[r2SCAN+SOC] monoclinic CdAg2SiTeS3 in Cm, hole transport (remark: The undoped crystal's own electrons and holes change the coefficient by 10 μV/K or more up to 10¹⁸ per cm³ at 900 K, and the second set's often at heavier doping and lower temperature too. Those values hang on the gap, and on giving electrons and holes the same relaxation time. r2SCAN usually makes a gap too narrow. HSE06 gives these bands a gap of 1.49 eV): 300 K Seebeck coefficient when doped to 1e+18 carriers per cubic centimeter = 571 μV K⁻¹, 300 K Seebeck coefficient when doped to 1e+19 carriers per cubic centimeter = 374 μV K⁻¹, 300 K Seebeck coefficient when doped to 1e+20 carriers per cubic centimeter = 189 μV K⁻¹, 300 K Seebeck coefficient when doped to 1e+21 carriers per cubic centimeter = 54 μV K⁻¹
[r2SCAN+SOC] monoclinic RuPS in P21/c, mobile electrons (remark: The undoped crystal's own electrons and holes change the coefficient by 10 μV/K or more up to 10¹⁸ per cm³ at 600 K and up to 10¹⁹ at 900 K, and the second set's often at heavier doping and lower temperature too. Those values, of which some even have their sign reversed, hang on the gap, and on giving electrons and holes the same relaxation time. r2SCAN usually makes a gap too narrow. HSE06 gives these bands a gap of 1.23 eV): 300 K Seebeck coefficient when doped to 1e+18 carriers per cubic centimeter = -610 μV K⁻¹, 300 K Seebeck coefficient when doped to 1e+19 carriers per cubic centimeter = -413 μV K⁻¹, 300 K Seebeck coefficient when doped to 1e+20 carriers per cubic centimeter = -222 μV K⁻¹, 300 K Seebeck coefficient when doped to 1e+21 carriers per cubic centimeter = -73 μV K⁻¹
[r2SCAN+SOC] orthorhombic CdRb2O2 in Pbcn, hole transport (remark: The holes are so heavy that they may hop rather than move in bands, which the calculation assumes): 300 K Seebeck coefficient when doped to 1e+18 carriers per cubic centimeter = 769 μV K⁻¹, 300 K Seebeck coefficient when doped to 1e+19 carriers per cubic centimeter = 570 μV K⁻¹, 300 K Seebeck coefficient when doped to 1e+20 carriers per cubic centimeter = 372 μV K⁻¹, 300 K Seebeck coefficient when doped to 1e+21 carriers per cubic centimeter = 179 μV K⁻¹
[r2SCAN+SOC] BaCu2GeSeS3 in P1, electrons (remark: The undoped crystal's own electrons and holes change the coefficient by 10 μV/K or more up to 10¹⁸ per cm³ at 900 K, and the second set's often at heavier doping and lower temperature too. Those values hang on the gap, and on giving electrons and holes the same relaxation time. r2SCAN usually makes a gap too narrow. HSE06 gives these bands a gap of 1.60 eV): 300 K Seebeck coefficient when doped to 1e+18 carriers per cubic centimeter = -394 μV K⁻¹, 300 K Seebeck coefficient when doped to 1e+19 carriers per cubic centimeter = -204 μV K⁻¹, 300 K Seebeck coefficient when doped to 1e+20 carriers per cubic centimeter = -64 μV K⁻¹
[r2SCAN+SOC] hexagonal Be5Hf in P6/mmm, hole transport (remark: The undoped crystal's own electrons and holes change the coefficient by 10 μV/K or more up to 10²¹ per cm³ at 300 K, up to 10²¹ at 600 K and up to 10²¹ at 900 K, and the second set's often at heavier doping and lower temperature too. Those values hang on the overlap, and on giving electrons and holes the same relaxation time. HSE06 gives these bands no gap): 300 K Seebeck coefficient when doped to 1e+18 carriers per cubic centimeter = 10 μV K⁻¹, 300 K Seebeck coefficient when doped to 1e+19 carriers per cubic centimeter = 10 μV K⁻¹, 300 K Seebeck coefficient when doped to 1e+20 carriers per cubic centimeter = 10 μV K⁻¹, 300 K Seebeck coefficient when doped to 1e+21 carriers per cubic centimeter = 10 μV K⁻¹
[HSE06+SOC] triclinic Li4P4O8N4H4·4H2O in P-1, mobile electrons: 300 K Seebeck coefficient when doped to 1e+18 carriers per cubic centimeter = -426 μV K⁻¹, 300 K Seebeck coefficient when doped to 1e+19 carriers per cubic centimeter = -234 μV K⁻¹, 300 K Seebeck coefficient when doped to 1e+20 carriers per cubic centimeter = -79 μV K⁻¹
[HSE06+SOC] monoclinic BeAs2 in P21/c, hole transport: 300 K Seebeck coefficient when doped to 1e+18 carriers per cubic centimeter = 487 μV K⁻¹, 300 K Seebeck coefficient when doped to 1e+19 carriers per cubic centimeter = 292 μV K⁻¹, 300 K Seebeck coefficient when doped to 1e+20 carriers per cubic centimeter = 114 μV K⁻¹, 300 K Seebeck coefficient when doped to 1e+21 carriers per cubic centimeter = 28 μV K⁻¹
[r2SCAN+SOC] α-strontium pyrovanadate, mobile electrons (remark: The electrons are so heavy that they may hop rather than move in bands, which the calculation assumes): 300 K Seebeck coefficient when doped to 1e+18 carriers per cubic centimeter = -718 μV K⁻¹, 300 K Seebeck coefficient when doped to 1e+19 carriers per cubic centimeter = -520 μV K⁻¹, 300 K Seebeck coefficient when doped to 1e+20 carriers per cubic centimeter = -321 μV K⁻¹, 300 K Seebeck coefficient when doped to 1e+21 carriers per cubic centimeter = -123 μV K⁻¹
[r2SCAN+SOC] orthorhombic ScAsS3 in Pnma, mobile electrons (remark: The undoped crystal's own electrons and holes change the coefficient by 10 μV/K or more up to 10¹⁸ per cm³ at 900 K, and the second set's often at heavier doping and lower temperature too. Those values hang on the gap, and on giving electrons and holes the same relaxation time. r2SCAN usually makes a gap too narrow. HSE06 gives these bands a gap of 1.58 eV): 300 K Seebeck coefficient when doped to 1e+18 carriers per cubic centimeter = -600 μV K⁻¹, 300 K Seebeck coefficient when doped to 1e+19 carriers per cubic centimeter = -402 μV K⁻¹, 300 K Seebeck coefficient when doped to 1e+20 carriers per cubic centimeter = -208 μV K⁻¹, 300 K Seebeck coefficient when doped to 1e+21 carriers per cubic centimeter = -17 μV K⁻¹
[r2SCAN+SOC] monoclinic Ca2SrBa3Te6 in C2/m, hole transport: 300 K Seebeck coefficient when doped to 1e+18 carriers per cubic centimeter = 448 μV K⁻¹, 300 K Seebeck coefficient when doped to 1e+19 carriers per cubic centimeter = 261 μV K⁻¹, 300 K Seebeck coefficient when doped to 1e+20 carriers per cubic centimeter = 108 μV K⁻¹, 300 K Seebeck coefficient when doped to 1e+21 carriers per cubic centimeter = 27 μV K⁻¹
[r2SCAN+SOC] tetragonal bismuth oxyiodide in P4/nmm, mobile electrons: 300 K Seebeck coefficient when doped to 1e+18 carriers per cubic centimeter = -450 μV K⁻¹, 300 K Seebeck coefficient when doped to 1e+19 carriers per cubic centimeter = -253 μV K⁻¹, 300 K Seebeck coefficient when doped to 1e+20 carriers per cubic centimeter = -71 μV K⁻¹, 300 K Seebeck coefficient when doped to 1e+21 carriers per cubic centimeter = -23 μV K⁻¹
[HSE06+SOC] monoclinic BeBaSiO4 in Cm, mobile electrons: 300 K Seebeck coefficient when doped to 1e+18 carriers per cubic centimeter = -403 μV K⁻¹, 300 K Seebeck coefficient when doped to 1e+19 carriers per cubic centimeter = -212 μV K⁻¹, 300 K Seebeck coefficient when doped to 1e+20 carriers per cubic centimeter = -68 μV K⁻¹
[HSE06+SOC] monoclinic AsTeSe3 in P21/m, hole transport: 300 K Seebeck coefficient when doped to 1e+18 carriers per cubic centimeter = 2 μV K⁻¹, 300 K Seebeck coefficient when doped to 1e+19 carriers per cubic centimeter = 2 μV K⁻¹, 300 K Seebeck coefficient when doped to 1e+20 carriers per cubic centimeter = 1 μV K⁻¹, 300 K Seebeck coefficient when doped to 1e+21 carriers per cubic centimeter = -2 μV K⁻¹
[r2SCAN+SOC] rhombohedral PrKS2 in R-3m, hole transport: 300 K Seebeck coefficient when doped to 1e+18 carriers per cubic centimeter = 513 μV K⁻¹, 300 K Seebeck coefficient when doped to 1e+19 carriers per cubic centimeter = 320 μV K⁻¹, 300 K Seebeck coefficient when doped to 1e+20 carriers per cubic centimeter = 160 μV K⁻¹, 300 K Seebeck coefficient when doped to 1e+21 carriers per cubic centimeter = 72 μV K⁻¹
[HSE06+SOC] orthorhombic dicalcium germanide in Pnma, hole transport: 300 K Seebeck coefficient when doped to 1e+18 carriers per cubic centimeter = 432 μV K⁻¹, 300 K Seebeck coefficient when doped to 1e+19 carriers per cubic centimeter = 240 μV K⁻¹, 300 K Seebeck coefficient when doped to 1e+20 carriers per cubic centimeter = 85 μV K⁻¹
[r2SCAN+SOC] K2MgF4 in I4/mmm, holes (remark: The holes are so heavy that they may hop rather than move in bands, which the calculation assumes): 300 K Seebeck coefficient when doped to 1e+18 carriers per cubic centimeter = 764 μV K⁻¹, 300 K Seebeck coefficient when doped to 1e+19 carriers per cubic centimeter = 566 μV K⁻¹, 300 K Seebeck coefficient when doped to 1e+20 carriers per cubic centimeter = 369 μV K⁻¹, 300 K Seebeck coefficient when doped to 1e+21 carriers per cubic centimeter = 187 μV K⁻¹
[HSE06+SOC] β-tungsten trioxide in Pbcn, hole transport: 300 K Seebeck coefficient when doped to 1e+18 carriers per cubic centimeter = 750 μV K⁻¹, 300 K Seebeck coefficient when doped to 1e+19 carriers per cubic centimeter = 552 μV K⁻¹, 300 K Seebeck coefficient when doped to 1e+20 carriers per cubic centimeter = 355 μV K⁻¹, 300 K Seebeck coefficient when doped to 1e+21 carriers per cubic centimeter = 167 μV K⁻¹
[HSE06+SOC] defect chalcopyrite zinc indium telluride, hole transport: 300 K Seebeck coefficient when doped to 1e+18 carriers per cubic centimeter = 434 μV K⁻¹, 300 K Seebeck coefficient when doped to 1e+19 carriers per cubic centimeter = 253 μV K⁻¹, 300 K Seebeck coefficient when doped to 1e+20 carriers per cubic centimeter = 110 μV K⁻¹, 300 K Seebeck coefficient when doped to 1e+21 carriers per cubic centimeter = 32 μV K⁻¹
[r2SCAN+SOC] antiperovskite Sr3SnO in Pm-3m, electrons (remark: The undoped crystal's own electrons and holes change the coefficient by 10 μV/K or more up to 10¹⁹ per cm³ at 300 K, up to 10¹⁹ at 600 K and up to 10²⁰ at 900 K, and the second set's often at heavier doping and lower temperature too. Those values, of which some even have their sign reversed, hang on the gap, and on giving electrons and holes the same relaxation time. r2SCAN usually makes a gap too narrow. HSE06 gives these bands no gap): 300 K Seebeck coefficient when doped to 1e+18 carriers per cubic centimeter = -66 μV K⁻¹, 300 K Seebeck coefficient when doped to 1e+19 carriers per cubic centimeter = -119 μV K⁻¹, 300 K Seebeck coefficient when doped to 1e+20 carriers per cubic centimeter = -51 μV K⁻¹
[HSE06+SOC] monoclinic yttrium dititanate in C2/m, hole transport: 300 K Seebeck coefficient when doped to 1e+18 carriers per cubic centimeter = 622 μV K⁻¹, 300 K Seebeck coefficient when doped to 1e+19 carriers per cubic centimeter = 424 μV K⁻¹, 300 K Seebeck coefficient when doped to 1e+20 carriers per cubic centimeter = 238 μV K⁻¹, 300 K Seebeck coefficient when doped to 1e+21 carriers per cubic centimeter = 120 μV K⁻¹
[r2SCAN+SOC] weberite-type TaY3O7 in C2221, hole transport: 300 K Seebeck coefficient when doped to 1e+18 carriers per cubic centimeter = 591 μV K⁻¹, 300 K Seebeck coefficient when doped to 1e+19 carriers per cubic centimeter = 394 μV K⁻¹, 300 K Seebeck coefficient when doped to 1e+20 carriers per cubic centimeter = 204 μV K⁻¹, 300 K Seebeck coefficient when doped to 1e+21 carriers per cubic centimeter = 77 μV K⁻¹
[HSE06+SOC] tetragonal CdSb2 in I4122, hole transport: 300 K Seebeck coefficient when doped to 1e+18 carriers per cubic centimeter = 402 μV K⁻¹, 300 K Seebeck coefficient when doped to 1e+19 carriers per cubic centimeter = 254 μV K⁻¹, 300 K Seebeck coefficient when doped to 1e+20 carriers per cubic centimeter = 172 μV K⁻¹, 300 K Seebeck coefficient when doped to 1e+21 carriers per cubic centimeter = 66 μV K⁻¹
[HSE06+SOC] rhombohedral W2Ba3O9 in R-3c, hole transport: 300 K Seebeck coefficient when doped to 1e+18 carriers per cubic centimeter = 676 μV K⁻¹, 300 K Seebeck coefficient when doped to 1e+19 carriers per cubic centimeter = 478 μV K⁻¹, 300 K Seebeck coefficient when doped to 1e+20 carriers per cubic centimeter = 281 μV K⁻¹, 300 K Seebeck coefficient when doped to 1e+21 carriers per cubic centimeter = 92 μV K⁻¹
[r2SCAN+SOC] triclinic NiY6Br10 in P-1, hole transport (remark: The undoped crystal's own electrons and holes change the coefficient by 10 μV/K or more up to 10¹⁹ per cm³ at 600 K and up to 10²⁰ at 900 K, and the second set's often at heavier doping and lower temperature too. Those values, of which some even have their sign reversed, hang on the gap, and on giving electrons and holes the same relaxation time. r2SCAN usually makes a gap too narrow. HSE06 gives these bands a gap of 0.86 eV): 300 K Seebeck coefficient when doped to 1e+18 carriers per cubic centimeter = 603 μV K⁻¹, 300 K Seebeck coefficient when doped to 1e+19 carriers per cubic centimeter = 405 μV K⁻¹, 300 K Seebeck coefficient when doped to 1e+20 carriers per cubic centimeter = 213 μV K⁻¹, 300 K Seebeck coefficient when doped to 1e+21 carriers per cubic centimeter = 57 μV K⁻¹
[HSE06+SOC] tetragonal silver hexafluorotantalate in P42/mcm, hole transport (remark: The holes are so heavy that they may hop rather than move in bands, which the calculation assumes): 300 K Seebeck coefficient when doped to 1e+18 carriers per cubic centimeter = 772 μV K⁻¹, 300 K Seebeck coefficient when doped to 1e+19 carriers per cubic centimeter = 574 μV K⁻¹, 300 K Seebeck coefficient when doped to 1e+20 carriers per cubic centimeter = 376 μV K⁻¹, 300 K Seebeck coefficient when doped to 1e+21 carriers per cubic centimeter = 178 μV K⁻¹